intermetallic LaNi4Ir (No. 65)
functional: r²SCAN
convex hull distance ΔE_hull: 3 meV atom⁻¹
atomisation energy per atom: 5.26 eV per atom
total DOS at the Fermi energy: 0.80 per eV per atom
bare electronic specific heat coefficient γ: 11.28 mJ/(mol K²)
density: 10.65 g/cc
E_form (SOC): -0.320 eV per atom

Ti4Mn5Al (P4/m), double counting: fixed, bands: r2scan, kelvin: 600
functional: r²SCAN+DMFT at 600 K with a fixed double counting
magnetic-ion contribution to the states at the poorer edge of the DMFT gap (0 if there is no gap or a wide band sets it): 0.00 %
electronic heat capacity coefficient by DMFT: 86 mJ/(mol K²)

CNTi6 (No. 163)
functional: r²SCAN
heat capacity at constant volume (50 K): 20.8 J/(mol K)
heat capacity at constant volume (100 K): 74.4 J/(mol K)
heat capacity at constant volume (200 K): 136.0 J/(mol K)
heat capacity at constant volume (298 K): 163.2 J/(mol K)
heat capacity at constant volume (600 K): 188.8 J/(mol K)
heat capacity at constant volume (1000 K): 195.2 J/(mol K)

Ti2TaVGe2 (Immm)
functional: PBEsol+DMFT
γ_el: 9.132 mJ/(mol K²)